{"compound": "LiPtSb", "space_group": "P63/mmc", "method": "LDA", "ρ [g/cm3]": 10.57, "energy above the convex hull of competing phases [meV per atom]": 35, "electronic DOS g(EF) [per eV per atom]": 0.31}
{"compound": "monoclinic Pa2SnS6", "space_group": "C2/c", "method": "r2SCAN+rVV10", "principal EFG component Vzz at the Pa site [×10²¹ V/m²]": 16.1, "η of the EFG at Pa": 0.23, "principal EFG component Vzz at the Sn site [×10²¹ V/m²]": 4.65, "η of the EFG at Sn": 0.08}
{"compound": "orthorhombic SiC", "space_group": "I2_12_12_1", "system": "(001) biaxial strain, ε = +1%", "method": "PBEsol", "min. optical phonon freq. at Γ (imag. as negative) [cm^-1]": 221.6}
{"compound": "VCrC", "space_group": "P21212", "method": "r²SCAN", "inverse volume compressibility [GPa]": 178}
{"compound": "KHgPdCl6", "space_group": "C2", "method": "HSE06", "highest Pd on-site moment magnitude within atom-centered spheres [Bohr magnetons]": 0.56, "highest Cl on-site moment magnitude within atom-centered spheres [Bohr magnetons]": 0.14}
{"compound": "orthorhombic Ni2CuAl", "space_group": "Cmmm", "method": "r²SCAN", "bare conduction-electron plasma energy Ep [eV]": 5.38, "lowest of the three principal unscreened plasma energies [eV]": 4.20, "lowest plasmon energy [eV]": 16.42, "plasmonic quality factor −ε1/ε2 at 633 nm": 0.42, "solar absorptance at zero transmittance [%]": 37, "T_vis of a 10 nm film [%]": 29}
{"compound": "tetragonal GdOF", "space_group": "P4/nmm", "method": "SevenNet-l3i5+D3(BJ) (machine-learned potential)", "remark": "without LO-TO splitting", "highest Γ-point phonon frequency [cm^-1]": 513}
{"compound": "tetragonal Y2Au2Bi", "space_group": "P4/mbm", "method": "r2SCAN+rVV10", "reflectance (λ = 450 nm) [%]": 56, "reflectance (λ = 550 nm) [%]": 56, "reflectance (λ = 633 nm) [%]": 60, "reflectance (λ = 650 nm) [%]": 61}
{"compound": "LaY2ScAs4", "space_group": "P2/m", "method": "r2SCAN+rVV10", "atomic volume [Å3/atom]": 24.8}
{"compound": "ScRuCuZn", "space_group": "Pmmm", "method": "r²SCAN", "formation energy [eV/atom]": -0.33}
{"compound": "PtAuZn", "space_group": "P2/m", "method": "r²SCAN", "minimum Pt–Zn interatomic distance [angstrom]": 2.59, "shortest Au–Au distance [angstrom]": 2.75}
{"compound": "orthorhombic MgPd2Zn10", "space_group": "Fmmm", "method": "r²SCAN", "atomic volume [Å3/atom]": 15.3}
{"compound": "tetragonal ordered AlSb0.5P0.5", "space_group": "I-42d", "method": "r2SCAN+rVV10", "formation energy [eV/atom]": -0.45}
{"compound": "orthorhombic La3AlS6", "space_group": "Cmc2_1", "method": "the RPA on a reaction (on r2SCAN's orbitals)", "reaction energy ΔE for decomposition releasing solid S in the random-phase approximation [eV per S atom]": 2.32}
{"compound": "orthorhombic Sc5Si2Te2", "space_group": "Cmce", "system": "NM calculation", "method": "r²SCAN", "ρ [g/cm3]": 4.63, "cohesive energy (E_coh) [eV/atom]": 4.84, "electronic DOS g(EF) [per eV per atom]": 0.977}
{"compound": "monoclinic K4(C4H4O6)2·H2O", "space_group": "C2", "method": "r2SCAN+rVV10", "incompressibility [GPa]": 29}
{"compound": "orthorhombic SrCuZnAs2", "space_group": "F222", "system": "ordered variant in F222", "method": "r²SCAN", "formation energy [eV/atom]": -0.65}
{"compound": "orthorhombic SrLaGa3O7", "space_group": "Cmm2", "expt.": "SrLaGa3O7 (melilite, P-421m): refractive index = 1.82 (single crystal, at 633 nm, Pr-doped)", "method": "r2SCAN shifted to the HSE06 gap", "long-wavelength index of refraction": 1.80, "optical permittivity ε_opt": 3.25, "refractive index n (λ = 589 nm)": 1.83, "birefringence in the long-wavelength limit": 0.042, "birefringence at 589 nm": 0.044, "V-number": 43}
{"compound": "C3H3O3N7", "space_group": "P-1", "system": "(01-2) surface", "method": "r2SCAN+rVV10", "surface formation energy [J/m²]": 0.19}
{"compound": "I4/mcm W5Si3(110) on F-43m GaSb(110)", "method": "r2SCAN+rVV10", "remark": "this method failed a lab check: work of separation", "separation work [J/m²]": 2.37}
{"compound": "CoPtNi2", "space_group": "I4/mmm", "system": "(100) surface, 3.6 Å film", "method": "HSE06", "net magnetization [μB/atom]": 1.19}
{"compound": "tetragonal Sr2MgO2Cl2", "space_group": "I4/mmm", "method": "r²SCAN", "energy above the convex hull [meV per atom]": 32, "cohesive energy (E_coh) [eV/atom]": 4.86, "ρ [g/cm3]": 3.99}
{"compound": "BP(110)/YN(100)", "method": "r2SCAN+rVV10 with HSE06 band edges", "valence band lineup (BP measured from YN) [eV]": -0.71, "conduction band lineup (BP measured from YN) [eV]": 0.17}
{"compound": "Ca3PtZn8", "space_group": "R-3m", "method": "r²SCAN", "cell length a [angstrom]": 5.380, "lattice constant c [angstrom]": 25.85}
{"compound": "tetragonal CaSc2Mg3", "space_group": "P4/mmm", "method": "r²SCAN", "incompressibility [GPa]": 41}
{"compound": "TiRuRhZn", "system": "film with its surfaces parallel to the (110) planes, approx. thickness 8 Å, Ni instead of the outermost Rh", "method": "vdW-DF-cx", "work function Φ [eV]": 4.07}
{"compound": "TiNi on AlN(000-1)", "method": "r²SCAN", "interfacial energy σ [J/m²]": 1.91}
{"compound": "Bi2Pt2O7", "space_group": "Fd-3m", "method": "r2SCAN + SOC", "remark": "The undoped crystal's own electrons and holes change the coefficient by 10 μV/K or more up to 10¹⁸ per cm³ at 600 K and up to 10¹⁹ at 900 K, and the second set's often at heavier doping and lower temperature too. Those values hang on the gap, and on giving electrons and holes the same relaxation time. r2SCAN usually makes a gap too narrow. HSE06 gives these bands a gap of 1.83 eV", "undoped thermopower S at 600 K with relaxation time inversely proportional to the DOS [uV/K]": 628, "undoped thermopower S at 900 K with relaxation time inversely proportional to the DOS [uV/K]": 418}
{"compound": "rhombohedral Ba2TlIO6", "space_group": "R-3", "method": "r²SCAN", "min. optical phonon freq. at Γ (imag. as negative) [cm^-1]": 64.00, "mean clamped-ion dielectric constant": 4.326, "static refractive index n(0) averaged over directions": 2.080, "linear birefringence (e-ray index minus o-ray index)": -0.057}
{"compound": "trigonal Cr2Mn(0001)", "space_group": "P-3m1", "system": "12.2 Å thick", "method": "HISS", "remark": "doubtful", "computed Eg [eV]": 0.00}
{"compound": "monoclinic Ag2ZnGa6", "space_group": "C2/m", "method": "r²SCAN", "reflectance (λ = 450 nm) [%]": 81, "reflectance (λ = 550 nm) [%]": 79, "reflectance (λ = 633 nm) [%]": 80, "reflectance (λ = 650 nm) [%]": 80}
{"compound": "cubic NbO", "space_group": "Pm-3m", "system": "-0.5% uniaxial strain parallel to [111]", "method": "r²SCAN", "min. optical phonon freq. at Γ (imag. as negative) [cm^-1]": 130.7}